Calculated properties

Compound; Symmetry; Theory; Unit-cell volume (hexagonal axes, 30 atoms) [Å³]; Volume per atom [Å³]
rhombohedral Mg4S2Te3Zn; R3m, #160; r²SCAN; 841.4; 28.05